Calculated properties

## Cu2GaTeS2 (Cc)
r2SCAN meta-GGA results
tellurium 5s band centre (filled states only, Fermi level at zero): -11.28 eV
number of electrons in occupied 5p states per Te atom: 4.4
tellurium 5p band centre (filled states only, Fermi level at zero): -2.82 eV
number of electrons in occupied 3p states per S atom: 4.8
sulfur 3p band centre (filled states only, Fermi level at zero): -3.75 eV

## yttrium bismuth antimonide Y3Bi2Sb (P-3m1)
r2SCAN+rVV10 results
antimony 5s band centre (filled states only, Fermi level at zero): -9.30 eV
number of electrons in occupied 5p states per Sb atom: 3.9
antimony 5p band centre (filled states only, Fermi level at zero): -2.45 eV

## La8GeAs3Te4 (R-3m)
r2SCAN+rVV10 results
tellurium 5s band centre (filled states only, Fermi level at zero): -11.88 eV
number of electrons in occupied 5p states per Te atom: 4.4
tellurium 5p band centre (filled states only, Fermi level at zero): -3.61 eV

## Y8PtAs3Se4 (R-3m)
r2SCAN meta-GGA results
arsenic 4p band centre (filled states only, Fermi level at zero): -3.12 eV
number of electrons in occupied 4p states per Se atom: 4.7
selenium 4p band centre (filled states only, Fermi level at zero): -4.65 eV

## La8Bi3Te4Se (R-3m)
r2SCAN+rVV10 results
bismuth 6p band centre (filled states only, Fermi level at zero): -2.40 eV
number of electrons in occupied 5s states per Te atom: 1.6
tellurium 5s band centre (filled states only, Fermi level at zero): -12.16 eV
number of electrons in occupied 5p states per Te atom: 4.4
tellurium 5p band centre (filled states only, Fermi level at zero): -3.93 eV
number of electrons in occupied 4p states per Se atom: 4.5

## Y6GeAs3S2 (C2/m)
r2SCAN meta-GGA results
arsenic 4s band centre (filled states only, Fermi level at zero): -11.07 eV
number of electrons in occupied 4p states per As atom: 4.0
arsenic 4p band centre (filled states only, Fermi level at zero): -2.96 eV
number of electrons in occupied 3p states per S atom: 4.7
sulfur 3p band centre (filled states only, Fermi level at zero): -4.92 eV

## lanthanum bismuth antimonide LaBiSb2 (P4/mmm)
r2SCAN+rVV10 results
bismuth 6p band centre (filled states only, Fermi level at zero): -2.97 eV
number of electrons in occupied 5s states per Sb atom: 1.7
antimony 5s band centre (filled states only, Fermi level at zero): -9.08 eV
number of electrons in occupied 5p states per Sb atom: 3.3
antimony 5p band centre (filled states only, Fermi level at zero): -2.68 eV

## LaAg2Bi2 (Cmcm)
r2SCAN+rVV10 results
bismuth 6s band centre (filled states only, Fermi level at zero): -11.01 eV
number of electrons in occupied 6p states per Bi atom: 3.4
bismuth 6p band centre (filled states only, Fermi level at zero): -2.57 eV

## thallium gold bromide Tl3Au2Br7 (I4/mmm)
r2SCAN+rVV10 results
bromine 4p band centre (filled states only, Fermi level at zero): -2.87 eV

## La2Ni4GeAs3 (P-4m2)
r2SCAN meta-GGA results
germanium 4s band centre (filled states only, Fermi level at zero): -8.73 eV
number of electrons in occupied 4p states per Ge atom: 2.8
germanium 4p band centre (filled states only, Fermi level at zero): -3.52 eV
number of electrons in occupied 4s states per As atom: 1.5
arsenic 4s band centre (filled states only, Fermi level at zero): -11.69 eV
number of electrons in occupied 4p states per As atom: 3.7

## La4P3S (Cmmm)
r2SCAN+rVV10 results
sulfur 3p band centre (filled states only, Fermi level at zero): -4.18 eV

## Y6SbP3Se2 (C2/m)
r2SCAN meta-GGA results
phosphorus 3p band centre (filled states only, Fermi level at zero): -3.30 eV
number of electrons in occupied 4p states per Se atom: 4.7
selenium 4p band centre (filled states only, Fermi level at zero): -4.55 eV

## Y3SbAs2 (Immm)
r2SCAN+rVV10 results
arsenic 4s band centre (filled states only, Fermi level at zero): -10.44 eV
number of electrons in occupied 4p states per As atom: 4.0
arsenic 4p band centre (filled states only, Fermi level at zero): -2.37 eV

## intermetallic Ca2In3Bi3 (Pmmm)
r2SCAN+rVV10 results
bismuth 6p band centre (filled states only, Fermi level at zero): -2.69 eV